AM05 gives In<sub>4</sub>Sn<sub>3</sub>Pb in C222, orthorhombic a conventional cell volume (Z = 2) of 434.2 Å³.
r2SCAN meta-GGA gives Cs2SnH6 in Fm-3m a conventional cell volume (Z = 4) of 715.5 Å³.
DFT (PBEsol) predicts that CuGeNO in Pmc21 has a conventional cell volume of 105.8 Å³ and a number of atoms in the cell of 8.
r2SCAN meta-GGA predicts that BeAl<sub>2</sub>SiP<sub>4</sub> in I-42m, tetragonal has a conventional cell volume (Z = 2) of 298.3 Å³ and a volume per atom of 18.64 Å³.